C$_{13}$H$_{16}$N$_{6}$O [P$\bar{1}$] by r²SCAN+rVV10 -> E$_{hull}$ 197 meV per atom, cohesion energy 4.79 eV/atom, density ρ 1.50 g/cm3
Bi$_{2}$Te$_{3}$ [Fmm2], holes by r²SCAN + spin-orbit coupling (remark: The undoped crystal's own electrons and holes change the coefficient by 10 μV/K or more up to 10¹⁹ per cm³ at 300 K, up to 10²⁰ at 600 K and up to 10²⁰ at 900 K, and the second set's often at heavier doping and lower temperature too. Those values, of which some even have their sign reversed, hang on the gap, and on giving electrons and holes the same relaxation time. r2SCAN usually makes a gap too narrow. HSE06 gives these bands a gap of 0.17 eV) -> Seebeck coefficient at 600 K and a carrier concentration of 1e+18 cm⁻³ -49 μV K⁻¹, Seebeck coefficient at 600 K and a carrier concentration of 1e+19 cm⁻³ 24 μV K⁻¹, Seebeck coefficient at 600 K and a carrier concentration of 1e+20 cm⁻³ 229 μV K⁻¹, Seebeck coefficient at 600 K and a carrier concentration of 1e+21 cm⁻³ 99 μV K⁻¹
BiNiCrO$_{5}$ [P$\bar{1}$] by r²SCAN+U -> effective density of states in the valence band at 300 K 1.7e+20 cm⁻³, splitting between the top valence band and the next same-spin band 0.04 eV, energy offset to the valence-band maximum of the other spin channel 1.15 eV
ScBi3Sb2S9 [P3m1] by MACE-MPA-0+D3(BJ) (machine-learned potential) -> cell volume per atom 24.2 Å3/atom
MoN$_{2}$F$_{4}$ [P$\bar{1}$], +1.6% uniaxial strain along [100] by HSE06 hybrid DFT -> largest single-site spin moment (m$_{max}$) 1.216 μ_B
dellaite (Ca$_{6}$Si$_{3}$O$_{11}$(OH)$_{2}$) by r2SCAN meta-GGA -> shear modulus of elasticity 48.1 GPa, Young's modulus of elasticity 123 GPa, Poisson's ratio ν 0.28, density ρ 2.99 g/cm3, incompressibility K 92.4 GPa, universal elastic anisotropy index 0.22 [measured: density 2.97 g/cm³ (dellaite, calculated from X-ray cell)]
MnNi3S4 [P-43m], on the lattice of ZnNi3S4 by PBEsol+DMFT -> long-time d-shell moment in the paramagnet (maximum over sites) 0.095 μ_B, maximum short-time (τ = 0) d-shell moment 1.971 μ_B, quasiparticle mass renormalization 1.315
ordered Rb$_{0.5}$K$_{0.5}$LiTe [P4mm] by r²SCAN+rVV10 -> E$_{hull}$ 4 meV per atom, cohesion energy 2.92 eV/atom, density ρ 3.55 g/cm3, formation enthalpy with spin-orbit coupling -1.246 eV/atom
Ti$_{2}$VMo [Fm$\bar{3}$m] by r2SCAN meta-GGA -> L* (CIELAB colour) 77, redness (a*) 1, b* (CIELAB color) 0.00, C* value in CIELAB color space 1
TiIr on diamond(110) by r2SCAN meta-GGA -> energy per unit interface area 2.28 J m-2
GeH3Cl [Cmc21], on the lattice of SiH3Cl by HSE06+D3 -> electron effective mass m* 0.57 m_0
RbPu$_{2}$SbS$_{8}$ [Cm] by r²SCAN+rVV10 -> occupied Sb 5s band center relative to the valence band maximum -8.08 eV, n(Sb 5p) per atom summed over filled states 2.4, n(S 3p) per atom summed over filled states 4.4, occupied S 3p band center relative to the valence band maximum -2.58 eV